When L12 LaPd3 [Pm-3m] is calculated with r2SCANh, the unit cell volume is 73.88 Å³ and the number of formula units Z is 1.

When ordered Ga0.5Al0.5Sb [I-42d] is calculated with DFT (r2SCAN), the unit cell volume is 466.4 Å³ and the number of atoms in the cell is 16.

When FeNi2Ag [R-3m] is calculated with DFT (PBEsol), the unit cell volume (hexagonal axes) is 147.5 Å³ and the number of formula units Z is 3.

When Y3CrB7 [Cmcm] is calculated with DFT (r2SCAN), the unit cell volume (Z = 4) is 512.2 Å³.

When Ti3CoPt2Ge3 [R32] is calculated with HSEsol, the unit cell volume (hexagonal axes, Z = 3) is 382.3 Å³.

When Ti3Ag3Au [Cmmm] is calculated with MACE-MPA-0 (machine-learned potential), the unit cell volume (28 atoms) is 479.8 Å³.

We ran DFT (r2SCAN) on β-DyH2 and found that its unit cell volume (12 atoms) is 148.9 Å³.

We ran hybrid DFT (HSE06) on CsRbGeF4Br2 [I-4m2] and found that its unit cell volume (Z = 2) is 502.5 Å³.

When Mg4SSe3 [Cm] is calculated with DFT (PBEsol), the unit cell volume is 403.3 Å³, the number of formula units Z is 2 and the volume per atom is 25.21 Å³.

When AuInSeTe [R3m] is calculated with SevenNet-0 (machine-learned potential), the unit cell volume (hexagonal axes, Z = 3) is 377.0 Å³.

When La3GeSeS [C2] is calculated with DFT (PBEsol), the unit cell volume is 326.3 Å³, the number of formula units Z is 2 and the volume per atom is 27.20 Å³.

We ran DFT (PBEsol) on Mg6SnAl [P4/mmm] and found that its unit cell volume (Z = 1) is 170.6 Å³.

We ran SCAN+rVV10 on Ba2Lu2O5 [P4/mmm] and found that its unit cell volume (9 atoms) is 152.1 Å³.

We ran DFT (PBEsol) on CdZn2S3 [P3m1] and found that its unit cell volume is 251.9 Å³ and its number of formula units Z is 2.

When Tl3GaF6 [Fm-3m] is calculated with DFT (r2SCAN), the unit cell volume (Z = 4) is 725.2 Å³.

When WRuSi [F-43m] is calculated with rev-vdW-DF2, the unit cell volume is 196.5 Å³ and the number of atoms in the cell is 12.

We ran PET-OMat-S (machine-learned potential) on HfPd3 [R-3m] and found that its unit cell volume (hexagonal axes, Z = 9) is 580.3 Å³.

When VCo2Ge [I4/mmm] is calculated with HSE12s, the unit cell volume (8 atoms) is 98.57 Å³.

When C6H9N3S2 [P21] is calculated with r2SCAN+D3(BJ), the unit cell volume is 462.6 Å³ and the number of formula units Z is 2.

When MoRh3Al2 [P4/mmm] is calculated with PET-OMat-S (machine-learned potential), the unit cell volume (6 atoms) is 83.39 Å³.

When ScPd5S [P4/mmm] is calculated with DFT (r2SCAN), the unit cell volume (7 atoms) is 109.8 Å³ and the volume per atom is 15.68 Å³.

We ran r2SCAN+rVV10 on C52H46O4 [P-1] (remark: doubtful: the cell isn't fully relaxed) and found that its unit cell volume is 916.6 Å³ and its number of formula units Z is 1.

When rock-salt HoSe is calculated with DFT (r2SCAN), the unit cell volume (8 atoms) is 185.1 Å³.

We ran DFT (r2SCAN) on Hf3Pd4Si4 [Immm] and found that its unit cell volume is 348.9 Å³ and its number of formula units Z is 2.

We ran DFT (PBEsol) on GaAlN2 [P3m1] and found that its unit cell volume is 43.80 Å³ and its number of formula units Z is 1.

We ran DFT (r2SCAN) on Sc6Mg5Al [Cmmm] and found that its unit cell volume is 539.0 Å³ and its number of atoms in the cell is 24.

We ran DFT (r2SCAN) on Mg6Au10Zn [P-31m] and found that its unit cell volume (Z = 1) is 300.9 Å³.

We ran DFT (r2SCAN) on BaGeP [P-6m2] and found that its unit cell volume is 81.39 Å³, its number of formula units Z is 1 and its volume per atom is 27.13 Å³.

We ran DFT (PBEsol) on Ta3NbNi16Al4 [P-43m] and found that its unit cell volume is 289.0 Å³, its number of formula units Z is 1 and its volume per atom is 12.04 Å³.

We ran r2SCAN+rVV10 on PtS2 [P-3m1] (remark: doubtful: it relaxed to a cell whose proportions differ from the given one's by over 8%) and found that its unit cell volume is 56.08 Å³ and its number of atoms in the cell is 3.

When ZrTiPb2 [Pmma] is calculated with DFT-LDA, the unit cell volume is 171.7 Å³, the number of formula units Z is 2 and the volume per atom is 21.46 Å³.

When Al6NPAs4 [Pm] is calculated with DFT-LDA, the unit cell volume (Z = 1) is 232.7 Å³.